Computed values

When Zn5Ti (P2/m, monoclinic) is calculated with r2SCAN+D3(BJ)-ATM, the cell volume V is 85.47 Å³ and the number of formula units Z is 1.
When Ga2AlCr6C3 (C2/m, monoclinic) is calculated with PBEsol, the unit cell volume is 262.6 Å³ and the number of atoms in the cell is 24.
When TiZrGe2 (Pmma, orthorhombic) is calculated with LAK (remark: doubtful), the unit-cell volume is 145.6 Å³ and the number of formula units Z is 2.
We ran MACE-MPA-0 (machine-learned potential) on CaSrBa4O6 (C2/m, monoclinic) and found that its unit cell volume is 475.1 Å³ and its number of formula units Z is 2.
When BiHfSrKO6 (F-43m, cubic) is calculated with SevenNet-0 (machine-learned potential), the unit cell volume (40 atoms) is 585.3 Å³ and the volume per atom is 14.63 Å³.
When ZrSc3 (Pmmn, orthorhombic) is calculated with r²SCAN, the unit cell volume is 194.2 Å³ and the number of atoms in the cell is 8.
We ran rev-vdW-DF2 on PbCdZn2O4 (P4mm, tetragonal) (remark: doubtful) and found that its conventional cell volume is 122.7 Å³ and its number of formula units Z is 1.
When CdSr2GeN (P2_1/m, monoclinic) is calculated with r²SCAN, the unit cell volume (10 atoms) is 249.9 Å³.
We ran r2SCAN+D3(BJ) on KBaP (F-43m) and found that its unit-cell volume is 436.7 Å³ and its number of atoms in the cell is 12.
We ran r²SCAN on Cd6Cu7 (I-43m, cubic) and found that its volume of the conventional unit cell (Z = 4) is 813.3 Å³.
When La2AgCuSi2 (P-6m2) is calculated with LDA, the volume of the unit cell is 127.7 Å³ and the number of formula units Z is 1.
When ZrTi7Si8 (Pmmm) is calculated with PBEsol, the unit cell volume is 232.8 Å³ and the number of formula units Z is 1.
We ran r2SCAN+rVV10 on Hg8AlSi2AsTe16 (P-4) and found that its unit-cell volume (28 atoms) is 903.3 Å³ and its volume per atom is 32.26 Å³.
We ran r²SCAN on Y2Fe3CoSi4 (P-4m2) and found that its unit cell volume is 151.3 Å³ and its number of atoms in the cell is 10.
We ran PET-OMat-S (machine-learned potential) on BiLiCs2Cl6 (P4/mmm, tetragonal) and found that its unit cell volume (10 atoms) is 334.8 Å³.
We ran HSE06 on AlLa3S6 (P3m1, trigonal) and found that its cell volume is 245.2 Å³ and its number of formula units Z is 1.
We ran r²SCAN on Ca2Sc2Sn2O (I4/mmm) and found that its volume of the conventional unit cell is 323.3 Å³, its number of formula units Z is 2 and its volume per atom is 23.09 Å³.
We ran HSE06 on Ti4RhIn (P4/mmm) (remark: doubtful: it relaxed to a cell whose proportions differ from the given one's by over 8%) and found that its unit cell volume (6 atoms) is 101.6 Å³ and its volume per atom is 16.93 Å³.
We ran PBE on Nb2NaPTe2 (P-3m1, trigonal) and found that its unit cell volume is 138.3 Å³, its number of atoms in the cell is 6 and its volume per atom is 23.05 Å³.
When Ag6AsPS6 (R3, rhombohedral) is calculated with r2SCAN+D3(BJ), the unit cell volume (hexagonal axes) is 862.3 Å³ and the number of atoms in the cell is 42.
When Sn2MoHfS8 (C2/m, monoclinic) is calculated with PBEsol, the conventional cell volume is 534.1 Å³, the number of formula units Z is 2 and the volume per atom is 22.25 Å³.
When Ru3CeC (Pm-3m, cubic) is calculated with r²SCAN, the volume of the unit cell (5 atoms) is 71.80 Å³.
We ran r2SCAN+rVV10 on Er2SrSe4 (Pnma, orthorhombic) and found that its unit cell volume is 751.0 Å³, its number of formula units Z is 4 and its volume per atom is 26.82 Å³.
We ran r2SCAN+rVV10 on AlSCl (Pmn2_1, orthorhombic) and found that its unit cell volume (Z = 2) is 140.8 Å³.
We ran r²SCAN on PbCaSr (F-43m, cubic) and found that its unit cell volume (Z = 4) is 479.5 Å³.
We ran PBE on Na2SbBr4 (I4/mmm) and found that its cell volume is 441.6 Å³, its number of formula units Z is 2 and its volume per atom is 31.54 Å³.
When Heusler Pd2LiGe is calculated with PET-OMAD-S (machine-learned potential), the unit cell volume is 213.8 Å³, the number of atoms in the cell is 16 and the volume per atom is 13.36 Å³.
When Ta7Si5As6S (P-4m2, tetragonal) is calculated with LDA, the volume of the conventional unit cell (Z = 2) is 593.6 Å³.
When In2B4SbAs5 (Cm, monoclinic) is calculated with PBEsol, the unit cell volume (24 atoms) is 445.2 Å³.
We ran revTPSS on ramsdellite-type TiO2 and found that its volume of the unit cell is 138.0 Å³ and its number of atoms in the cell is 12.
We ran r²SCAN on SnZn2Ir4Fe (P4/mmm, tetragonal) and found that its unit cell volume (Z = 1) is 114.7 Å³.
We ran PET-MAD-S 1.6 (machine-learned potential) on ilmenite SnCdO3 and found that its volume of the conventional unit cell (hexagonal axes) is 390.1 Å³ and its number of atoms in the cell is 30.